Calculated properties

Q: What does r2SCAN + SOC give for holes in HfAs2 (space group Pnma) (remark: The undoped crystal's own electrons and holes change the coefficient by 10 μV/K or more up to 10²⁰ per cm³ at 300 K, up to 10²⁰ at 600 K and up to 10²¹ at 900 K, and the second set's often at heavier doping and lower temperature too. Those values, of which some even have their sign reversed, hang on the overlap, and on giving electrons and holes the same relaxation time. r2SCAN can close a real gap)?
A: The Seebeck coefficient (1e+18 cm⁻³ doping, 900 K) is -10 μV/K, the Seebeck coefficient (1e+19 cm⁻³ doping, 900 K) is -9 μV/K, the Seebeck coefficient (1e+20 cm⁻³ doping, 900 K) is -3 μV/K and the Seebeck coefficient (1e+21 cm⁻³ doping, 900 K) is 41 μV/K.

Q: What does r2SCAN + SOC give for conduction-band electrons in SNAS (Sr3Al3NbSi2O14) (remark: The electrons are so heavy that they may hop rather than move in bands, which the calculation assumes)?
A: The Seebeck coefficient (1e+18 cm⁻³ doping, 900 K) is -816 μV/K, the Seebeck coefficient (1e+19 cm⁻³ doping, 900 K) is -618 μV/K, the Seebeck coefficient (1e+20 cm⁻³ doping, 900 K) is -419 μV/K and the Seebeck coefficient (1e+21 cm⁻³ doping, 900 K) is -216 μV/K.

Q: What does r2SCAN + SOC give for electrons in Ge2SeS (space group P21/m) (remark: The undoped crystal's own electrons and holes change the coefficient by 10 μV/K or more up to 10¹⁸ per cm³ at 900 K, and the second set's often at heavier doping and lower temperature too. Those values hang on the gap, and on giving electrons and holes the same relaxation time. r2SCAN usually makes a gap too narrow. HSE06 gives these bands a gap of 1.52 eV)?
A: The Seebeck coefficient (1e+18 cm⁻³ doping, 900 K) is -702 μV/K, the Seebeck coefficient (1e+19 cm⁻³ doping, 900 K) is -514 μV/K, the Seebeck coefficient (1e+20 cm⁻³ doping, 900 K) is -318 μV/K and the Seebeck coefficient (1e+21 cm⁻³ doping, 900 K) is -133 μV/K.

Q: What does HSE06 + SOC give for holes in monoclinic Ag2In2Te3Se (space group No. 5)?
A: The Seebeck coefficient (1e+18 cm⁻³ doping, 900 K) is 536 μV/K, the Seebeck coefficient (1e+19 cm⁻³ doping, 900 K) is 421 μV/K, the Seebeck coefficient (1e+20 cm⁻³ doping, 900 K) is 235 μV/K and the Seebeck coefficient (1e+21 cm⁻³ doping, 900 K) is 93 μV/K.

Q: What does r2SCAN + SOC give for conduction-band electrons in monoclinic ScTaS4 (space group No. 10) (remark: The undoped crystal's own electrons and holes change the coefficient by 10 μV/K or more up to 10¹⁹ per cm³ at 600 K and up to 10²⁰ at 900 K, and the second set's often at heavier doping and lower temperature too. Those values hang on the gap, and on giving electrons and holes the same relaxation time. r2SCAN usually makes a gap too narrow. HSE06 gives these bands a gap of 0.70 eV)?
A: The Seebeck coefficient (1e+18 cm⁻³ doping, 900 K) is -56 μV/K, the Seebeck coefficient (1e+19 cm⁻³ doping, 900 K) is -93 μV/K, the Seebeck coefficient (1e+20 cm⁻³ doping, 900 K) is -232 μV/K and the Seebeck coefficient (1e+21 cm⁻³ doping, 900 K) is -93 μV/K.

Task: estimate the HSE06 + SOC result for conduction-band electrons in rhombohedral Tl3SbS3 (space group No. 160).
Answer: Seebeck coefficient (1e+18 cm⁻³ doping, 900 K) -640 μV/K, Seebeck coefficient (1e+19 cm⁻³ doping, 900 K) -442 μV/K, Seebeck coefficient (1e+20 cm⁻³ doping, 900 K) -252 μV/K and Seebeck coefficient (1e+21 cm⁻³ doping, 900 K) -96 μV/K

Q: What does HSE06 + SOC give for holes in monoclinic ordered Bi2Te0.5S2.5 (space group No. 12)?
A: The Seebeck coefficient (1e+18 cm⁻³ doping, 900 K) is -145 μV/K, the Seebeck coefficient (1e+19 cm⁻³ doping, 900 K) is -52 μV/K, the Seebeck coefficient (1e+20 cm⁻³ doping, 900 K) is 244 μV/K and the Seebeck coefficient (1e+21 cm⁻³ doping, 900 K) is 114 μV/K.

Q: What does r2SCAN + SOC give for holes in Ag2InGaO4 (space group P-3m1) (remark: The undoped crystal's own electrons and holes change the coefficient by 10 μV/K or more up to 10¹⁸ per cm³ at 600 K and up to 10¹⁹ at 900 K, and the second set's often at heavier doping and lower temperature too. Those values, of which some even have their sign reversed, hang on the gap, and on giving electrons and holes the same relaxation time. r2SCAN usually makes a gap too narrow. HSE06 gives these bands a gap of 1.74 eV)?
A: The Seebeck coefficient (1e+18 cm⁻³ doping, 900 K) is -115 μV/K, the Seebeck coefficient (1e+19 cm⁻³ doping, 900 K) is 562 μV/K, the Seebeck coefficient (1e+20 cm⁻³ doping, 900 K) is 454 μV/K and the Seebeck coefficient (1e+21 cm⁻³ doping, 900 K) is 255 μV/K.

Q: What does hybrid DFT (HSE06) give for holes in orthorhombic DyMoB4 (space group No. 55)?
A: The Seebeck coefficient (1e+18 cm⁻³ doping, 900 K) is -11 μV/K, the Seebeck coefficient (1e+19 cm⁻³ doping, 900 K) is 117 μV/K, the Seebeck coefficient (1e+20 cm⁻³ doping, 900 K) is 264 μV/K and the Seebeck coefficient (1e+21 cm⁻³ doping, 900 K) is 103 μV/K.

Task: estimate the HSE06 + SOC result for conduction-band electrons in monoclinic BaScF5 (space group No. 15) (remark: The electrons are so heavy that they may hop rather than move in bands, which the calculation assumes).
Answer: Seebeck coefficient (1e+18 cm⁻³ doping, 900 K) -851 μV/K, Seebeck coefficient (1e+19 cm⁻³ doping, 900 K) -653 μV/K, Seebeck coefficient (1e+20 cm⁻³ doping, 900 K) -454 μV/K and Seebeck coefficient (1e+21 cm⁻³ doping, 900 K) -254 μV/K

Q: What does HSE06 + SOC give for conduction-band electrons in triclinic tin monosulfide (space group No. 2)?
A: The Seebeck coefficient (1e+18 cm⁻³ doping, 900 K) is -514 μV/K, the Seebeck coefficient (1e+19 cm⁻³ doping, 900 K) is -325 μV/K and the Seebeck coefficient (1e+20 cm⁻³ doping, 900 K) is -161 μV/K.

Task: estimate the HSE06 + SOC result for holes in orthorhombic InSiP3 (space group No. 62).
Answer: Seebeck coefficient (1e+18 cm⁻³ doping, 900 K) 13 μV/K, Seebeck coefficient (1e+19 cm⁻³ doping, 900 K) 266 μV/K and Seebeck coefficient (1e+20 cm⁻³ doping, 900 K) 191 μV/K

Task: estimate the r2SCAN + SOC result for holes in orthorhombic vanadium pentoxide (space group No. 43) (remark: The holes are so heavy that they may hop rather than move in bands, which the calculation assumes).
Answer: Seebeck coefficient (1e+18 cm⁻³ doping, 900 K) 867 μV/K, Seebeck coefficient (1e+19 cm⁻³ doping, 900 K) 669 μV/K, Seebeck coefficient (1e+20 cm⁻³ doping, 900 K) 470 μV/K and Seebeck coefficient (1e+21 cm⁻³ doping, 900 K) 271 μV/K

Q: What does HSE06 + SOC give for conduction-band electrons in monoclinic SrSnSiO5 (space group No. 15)?
A: The Seebeck coefficient (1e+18 cm⁻³ doping, 900 K) is -528 μV/K, the Seebeck coefficient (1e+19 cm⁻³ doping, 900 K) is -331 μV/K and the Seebeck coefficient (1e+20 cm⁻³ doping, 900 K) is -151 μV/K.

Task: estimate the HSE06 + SOC result for conduction-band electrons in orthorhombic potassium aurate (space group No. 47).
Answer: Seebeck coefficient (1e+18 cm⁻³ doping, 900 K) -718 μV/K, Seebeck coefficient (1e+19 cm⁻³ doping, 900 K) -520 μV/K, Seebeck coefficient (1e+20 cm⁻³ doping, 900 K) -326 μV/K and Seebeck coefficient (1e+21 cm⁻³ doping, 900 K) -156 μV/K

Q: What does HSE06 + SOC give for holes in monoclinic ordered Ga0.75Al0.25N (space group No. 8)?
A: The Seebeck coefficient (1e+18 cm⁻³ doping, 900 K) is 780 μV/K, the Seebeck coefficient (1e+19 cm⁻³ doping, 900 K) is 582 μV/K, the Seebeck coefficient (1e+20 cm⁻³ doping, 900 K) is 384 μV/K and the Seebeck coefficient (1e+21 cm⁻³ doping, 900 K) is 195 μV/K.

Q: What does HSE06 + SOC give for conduction-band electrons in β-sodium disulfide?
A: The Seebeck coefficient (1e+18 cm⁻³ doping, 900 K) is -569 μV/K, the Seebeck coefficient (1e+19 cm⁻³ doping, 900 K) is -372 μV/K, the Seebeck coefficient (1e+20 cm⁻³ doping, 900 K) is -189 μV/K and the Seebeck coefficient (1e+21 cm⁻³ doping, 900 K) is -75 μV/K.

Task: estimate the HSE06 + SOC result for holes in weberite-type Na2Te2O7.
Answer: Seebeck coefficient (1e+18 cm⁻³ doping, 900 K) 821 μV/K, Seebeck coefficient (1e+19 cm⁻³ doping, 900 K) 623 μV/K, Seebeck coefficient (1e+20 cm⁻³ doping, 900 K) 424 μV/K and Seebeck coefficient (1e+21 cm⁻³ doping, 900 K) 225 μV/K

Task: estimate the hybrid DFT (HSE06) result for holes in tetragonal NaPrTiO4 (space group No. 129).
Answer: Seebeck coefficient (1e+18 cm⁻³ doping, 900 K) 875 μV/K, Seebeck coefficient (1e+19 cm⁻³ doping, 900 K) 677 μV/K, Seebeck coefficient (1e+20 cm⁻³ doping, 900 K) 479 μV/K and Seebeck coefficient (1e+21 cm⁻³ doping, 900 K) 282 μV/K

Task: estimate the r2SCAN + SOC result for holes in Ca2MgO3 (space group P-3m1).
Answer: Seebeck coefficient (1e+18 cm⁻³ doping, 900 K) 793 μV/K, Seebeck coefficient (1e+19 cm⁻³ doping, 900 K) 595 μV/K, Seebeck coefficient (1e+20 cm⁻³ doping, 900 K) 400 μV/K and Seebeck coefficient (1e+21 cm⁻³ doping, 900 K) 220 μV/K

Task: estimate the HSE06 + SOC result for holes in Ta12WO33 (space group C2) (remark: The holes are so heavy that they may hop rather than move in bands, which the calculation assumes).
Answer: Seebeck coefficient (1e+18 cm⁻³ doping, 900 K) 731 μV/K, Seebeck coefficient (1e+19 cm⁻³ doping, 900 K) 533 μV/K, Seebeck coefficient (1e+20 cm⁻³ doping, 900 K) 332 μV/K and Seebeck coefficient (1e+21 cm⁻³ doping, 900 K) 111 μV/K

Q: What does HSE06 + SOC give for holes in orthorhombic K2CuTaSe4 (space group No. 70)?
A: The Seebeck coefficient (1e+18 cm⁻³ doping, 900 K) is 774 μV/K, the Seebeck coefficient (1e+19 cm⁻³ doping, 900 K) is 575 μV/K, the Seebeck coefficient (1e+20 cm⁻³ doping, 900 K) is 378 μV/K and the Seebeck coefficient (1e+21 cm⁻³ doping, 900 K) is 190 μV/K.

Task: estimate the HSE06 + SOC result for conduction-band electrons in orthorhombic Na2Ga2GeS6 (space group No. 43).
Answer: Seebeck coefficient (1e+18 cm⁻³ doping, 900 K) -603 μV/K, Seebeck coefficient (1e+19 cm⁻³ doping, 900 K) -406 μV/K, Seebeck coefficient (1e+20 cm⁻³ doping, 900 K) -225 μV/K and Seebeck coefficient (1e+21 cm⁻³ doping, 900 K) -84 μV/K

Q: What does r2SCAN + SOC give for holes in Sr5Sn3 (space group I4/mcm) (remark: The undoped crystal's own electrons and holes change the coefficient by 10 μV/K or more up to 10²¹ per cm³ at 300 K, up to 10²¹ at 600 K and up to 10²¹ at 900 K, and the second set's often at heavier doping and lower temperature too. Those values, of which some even have their sign reversed, hang on the overlap, and on giving electrons and holes the same relaxation time. r2SCAN can close a real gap. HSE06 gives these bands no gap)?
A: The Seebeck coefficient (1e+18 cm⁻³ doping, 900 K) is -66 μV/K, the Seebeck coefficient (1e+19 cm⁻³ doping, 900 K) is -66 μV/K and the Seebeck coefficient (1e+20 cm⁻³ doping, 900 K) is -59 μV/K.